{"formula": "CuMn2SbO6", "sg": "R3", "xc": "r²SCAN", "volume of the conventional unit cell (hexagonal axes) [Å³]": 332.7, "number of atoms in the cell": 30, "volume per atom [Å³]": 11.09}
{"formula": "As2S2Se", "sg": "R3m", "xc": "rev-vdW-DF2", "volume of the conventional unit cell (hexagonal axes) [Å³]": 318.6, "number of formula units Z": 3, "volume per atom [Å³]": 21.24}
{"formula": "Cs9Mn2Te4Cl5", "sg": "I4/mmm", "xc": "r2SCAN+rVV10", "volume of the conventional unit cell (40 atoms) [Å³]": 1740}
{"formula": "Ta2CrFe", "sg": "P4/mmm", "xc": "GGA-PBEsol", "volume of the conventional unit cell [Å³]": 56.08, "number of atoms in the cell": 4}
{"formula": "CsMg4PAs2", "sg": "P4/mmm", "xc": "vdW-DF3-opt1", "volume of the conventional unit cell (Z = 1) [Å³]": 204.6, "volume per atom [Å³]": 25.58}
{"formula": "HfAuAl", "sg": "P-62m", "xc": "r²SCAN", "volume of the conventional unit cell [Å³]": 162.7, "number of atoms in the cell": 9}
{"formula": "GeSn9", "sg": "R3m", "xc": "GGA-PBEsol", "volume of the conventional unit cell (hexagonal axes) [Å³]": 1011, "number of formula units Z": 3, "volume per atom [Å³]": 33.70}
{"formula": "MnPtSO6", "sg": "P-31c", "xc": "r2SCAN+U", "volume of the conventional unit cell (Z = 2) [Å³]": 185.9}
{"formula": "TiV3", "sg": "P4/mmm", "xc": "GGA-PBE", "volume of the conventional unit cell [Å³]": 57.56, "number of formula units Z": 1, "volume per atom [Å³]": 14.39}
{"formula": "Y2ScCu3O6", "sg": "C2/m", "xc": "MACE-MPA-0 (machine-learned potential)", "volume of the conventional unit cell (24 atoms) [Å³]": 358.6}
{"formula": "NpPS", "sg": "P2_1/m", "xc": "r²SCAN", "volume of the conventional unit cell [Å³]": 124.1, "number of formula units Z": 2}
{"formula": "CdMg2ZnTe4", "sg": "Cm", "xc": "r²SCAN", "volume of the conventional unit cell [Å³]": 524.5, "number of formula units Z": 2}
{"formula": "Mo3Cu", "sg": "Pm-3n", "xc": "EAM (force field)", "volume of the conventional unit cell [Å³]": 123.9, "number of atoms in the cell": 8}
{"formula": "CsYCdSe3", "sg": "Cmcm", "xc": "GGA-PBE", "volume of the conventional unit cell (Z = 4) [Å³]": 788.9}
{"formula": "ScHf4NbSi4", "sg": "P4/m", "xc": "r²SCAN", "volume of the conventional unit cell [Å³]": 177.1, "number of atoms in the cell": 10}
{"formula": "Rb2Te2", "sg": "P-62m", "xc": "r2SCAN+rVV10", "volume of the conventional unit cell [Å³]": 559.6, "number of formula units Z": 3}
{"formula": "PbSnAs2", "sg": "R3m", "xc": "r2SCAN+rVV10", "volume of the conventional unit cell (hexagonal axes) [Å³]": 401.9, "number of formula units Z": 3}
{"formula": "GaIn3AlN5", "sg": "R3m", "xc": "HISS", "volume of the conventional unit cell (hexagonal axes) [Å³]": 399.8, "number of atoms in the cell": 30, "volume per atom [Å³]": 13.33}
{"formula": "Ni2CuAg5Al2", "sg": "Pm", "xc": "WC", "volume of the conventional unit cell (Z = 1) [Å³]": 149.7}
{"formula": "Fe4Ir", "sg": "I4/m", "xc": "PET-OMat-S (machine-learned potential)", "volume of the conventional unit cell (10 atoms) [Å³]": 123.6, "volume per atom [Å³]": 12.36}
{"formula": "In2NAs", "sg": "R3m", "xc": "PET-OMat-S (machine-learned potential)", "volume of the conventional unit cell (hexagonal axes, 24 atoms) [Å³]": 534.2}
{"formula": "Cu3TaTe4", "sg": "P-43m", "xc": "r2SCAN+rVV10", "volume of the conventional unit cell (Z = 1) [Å³]": 205.5}
{"formula": "PbSiCSn", "sg": "Cm", "xc": "GGA-PBE", "volume of the conventional unit cell (Z = 6) [Å³]": 557.6}
{"formula": "cotunnite-type CaH2", "sg": "Pnma", "xc": "r2SCANh", "volume of the conventional unit cell [Å³]": 141.5, "number of atoms in the cell": 12, "volume per atom [Å³]": 11.79}